Simulation summary

Calculations on Cu3WO5 (space group Amm2) with r²SCAN+U yield a net magnetic moment of 0.00 μB per formula unit.
With r2SCAN, we obtain for LaPdZn4Ga2 (space group P4/mmm) a net magnetic moment of 0.00 μB per formula unit.
With r2SCAN, we obtain for Na2Mg2(SO4)3 (space group C2/c) a net magnetic moment of 0.00 μB per formula unit.
Calculations on Fe3Co3Ni2 (space group Pmmm) with r2SCAN yield a net magnetic moment of 15.71 μB per formula unit.
Calculations on Ca3Sb2Te2S4 (space group R-3m) with r²SCAN+rVV10 yield a net magnetic moment of 0.00 μB per formula unit.
With r²SCAN+U+rVV10, we obtain for CaMnCl4 (space group P2/m) a net magnetic moment of 0.00 μB per formula unit.
With r²SCAN+rVV10, we obtain for CaCuIn3 (space group Pmma) a net magnetic moment of 0.00 μB per formula unit.
With r2SCAN, we obtain for Fe13In3 (space group Amm2) (remark: another spin order may be lower) a net magnetic moment of 34.77 μB per formula unit.
Calculations on AuV2O6 (space group C2/c) with r²SCAN+U yield a net magnetic moment of 0.00 μB per formula unit.
With r²SCAN+rVV10, we obtain for TlVMo3S8 (space group P6_3/mmc) a net magnetic moment of 0.00 μB per formula unit.
With HSE06, we obtain for ilmenite-type MgSiO3 a net magnetic moment of 0.00 μB per formula unit.
With r2SCAN, we obtain for LiPd2ScTe2 (space group P-4m2) a net magnetic moment of 0.00 μB per formula unit.
With PBEsol, we obtain for Ti3B2C2 (space group R-3m) a net magnetic moment of 0.00 μB per formula unit.
Calculations on Zr2Co12Si7 (space group P-6) with r2SCAN (remark: the magnetic order is undecided) yield a net magnetic moment of 0.00 μB per formula unit.
With r²SCAN+SOC, we obtain for CoTa (space group Pm-3m) (remark: not the ground state) a net magnetic moment of 1.84 μB per formula unit.
Calculations on NaHf2S4 (space group P2/m) with r2SCAN yield a net magnetic moment of 0.00 μB per formula unit.